First-principles data

* CsPdUS3 [Cmcm, no. 63]: HSE theoretical least direct gap 1.24 eV
* Y5Ge2Sb2 [Cmce, no. 64], 121Sb Mössbauer spectroscopy: r2SCAN+rVV10 isomer shift against InSb (Sb) 1.51 mm/s, quadrupole coupling (Sb) 1.80 mm/s, field gradient Vzz (Sb) -4.11 ×10²¹ V/m², field gradient's asymmetry (Sb) 0.64
* Cu2MgO4 [Fd-3m]: r²SCAN energy of formation -1.3 eV per atom
* NiZrO3 [R-3, no. 148], (10-10) biaxial strain, ε∥ = +1.5%, ε⊥ = 0: rigid-ion Morse (force field) lowest optical phonon at the zone centre (negative if imaginary) 130.2 cm⁻¹
* Mn2Pd4GaSn [R-3m]: r²SCAN shear modulus 40.2 GPa, Young's modulus 110 GPa, Poisson ratio 0.37, density 9.70 g/cm³, hydrostatic bulk modulus 144 GPa, universal anisotropy index 3.4
* TaMo4 [I4/mmm]: r²SCAN (remark: metallic, and in good metals electrons carry most of the heat) electronic thermal conductivity by Wiedemann Franz at 300 K 150 W/(m K), bulk over shear modulus 2.14, longitudinal sound speed 6.02 km/s, transverse sound speed 3.23 km/s, mean sound speed 3.61 km/s, Debye temperature 426 K, minimum lattice thermal conductivity 1.1 W/(m K)
* CeRu2P2 [I4/mmm]: r²SCAN unscreened plasma energy of free electrons 2.75 eV, least unscreened plasma energy over polarisations 2.48 eV, lowest plasmon 17.42 eV, sunlight absorbed by an opaque piece 48 %, daylight through a 10 nm film 22 %, width of hyperbolic range 0.00 eV
* amorphous As19S44Se37: r2SCAN+rVV10 (remark: a learned potential made the glass) density 3.31 g/cm³
* DyMoB4 [Pbam, no. 55]: GW (G0W0@HSE06) (remark: 4f levels left out) theoretical least direct gap 0.57 eV, quasiparticle weight at valence top 0.77, quasiparticle weight at conduction bottom 0.79
* BaInO6I [P312, no. 149]: r2SCAN+D3(BJ)-ATM lowest optical phonon at the zone centre (negative if imaginary) 93.39 cm⁻¹, mean electronic relative permittivity 3.206, long-wavelength refractive index (mean over directions) 1.790, birefringence (extraordinary less ordinary index) -0.114
* Bi(TeO3)F [Pca21]: r²SCAN electrons per atom (filled shells, Te 5p) 1.9, band centre from the valence band top (filled shells, Te 5p) -4.08 eV, electrons per atom (filled shells, O 2p) 5.0, band centre from the valence band top (filled shells, O 2p) -2.63 eV, electrons per atom (filled shells, F 2p) 5.7, band centre from the valence band top (filled shells, F 2p) -3.16 eV
* CaMg2MnS4 [I4/mmm]: r²SCAN mean Bader basin volume (Ca) 12.0 Å³, mean Bader basin volume (Mg) 6.0 Å³, mean Bader basin volume (Mn) 11.8 Å³, mean Bader basin volume (S) 29.1 Å³
* Ti3O5(OH)2 [C2/m, no. 12]: vdW-DF3-opt2 lattice constant a 15.915 Å, lattice constant b 3.736 Å, lattice constant c 9.436 Å, cell angle β 98.61 degrees
* C16H15Cl2NO2S [P-1, no. 2]: r2SCAN+rVV10 electrons per atom (filled shells, C 2p) 2.9, band centre from the valence band top (filled shells, C 2p) -4.32 eV, electrons per atom (filled shells, H 1s) 0.7, band centre from the valence band top (filled shells, H 1s) -5.25 eV, electrons per atom (filled shells, O 2p) 4.8, band centre from the valence band top (filled shells, O 2p) -3.44 eV
* Mn2IrCo2PdAl2 [Pmmm, no. 47]: GGA-PBEsol net moment 1.1 μB per atom
* Y3ZrAl8 [R3m, no. 160]: r²SCAN nearest neighbours (Al–Al) 2.71 Å, nearest neighbours (Y–Al) 3.16 Å, nearest neighbours (Zr–Al) 3.17 Å
* Ti5FeSb2 [I4/mcm, no. 140], (100)-oriented surface, Ti-terminated, with Sb beneath: r²SCAN surface energy 1.2 J/m²
* Y6Zn2Sb [Immm, no. 71]: r²SCAN plasma frequency 1.48 eV, rms Fermi velocity 2.04 ×10⁵ m/s, resistivity times mean free path 49.4 ×10⁻¹⁶ Ω m², lowest plasma frequency 1.22 eV, highest plasma frequency 1.72 eV, resistivity times mean free path along best axis 41.8 ×10⁻¹⁶ Ω m²
* BiCoRuO6 [P312, no. 149], T = 300 K: r2SCAN+U (remark: metallic, and in good metals electrons carry most of the heat; the lattice part leaves out scattering by electrons, so may be too high) lattice thermal conductivity within one 100 nm grain (a) 4.0 W/(m K), lattice thermal conductivity within one 100 nm grain (b) 4.0 W/(m K), lattice thermal conductivity within one 100 nm grain (c) 3.2 W/(m K)
* 51R-SiC [R3m], at 600 K: r²SCAN cubic forces at classical thermal displacements percent of harmonic 14, four phonon percent of heat carrying phonons scattering 4, tunnelling percent of conductivity 2
* BaCa2RuO5 [Immm, no. 71]: r²SCAN field gradient Vzz (Ba) 13.9 ×10²¹ V/m², field gradient's asymmetry (Ba) 0.03, quadrupole coupling size (Ba) 79.6 MHz, highest NQR line (Ba) 39.8 MHz, field gradient Vzz (Ca) -2.44 ×10²¹ V/m², field gradient's asymmetry (Ca) 0.82
* BaMgSi [Pnma, no. 62], mobile electrons: r2SCAN + SOC (remark: The undoped crystal's own electrons and holes change the coefficient by 10 μV/K or more up to 10¹⁸ per cm³ at 300 K, up to 10¹⁹ at 600 K and up to 10²⁰ at 900 K, and the second set's often at heavier doping and lower temperature too. Those values, of which some even have their sign reversed, hang on the gap, and on giving electrons and holes the same relaxation time. r2SCAN usually makes a gap too narrow. HSE06 gives these bands a gap of 0.37 eV) highest power factor over relaxation time (300 K) 8.9 ×10¹⁰ W/(m K² s), highest power factor over relaxation time (600 K) 28 ×10¹⁰ W/(m K² s), highest power factor over relaxation time (900 K) 47 ×10¹⁰ W/(m K² s)
* ordered MgTe0.5Se0.5 [I-42d, no. 122], Mn_Mg: r2SCAN+rVV10 with HSE06 band edges (remark: further charges may be stable) emission width at 300 K (electron capture at charge +1) 0.31 eV
* Pd7P2Te [I4/mmm, no. 139]: r²SCAN resistivity times mean free path along worst axis 40.6 ×10⁻¹⁶ Ω m²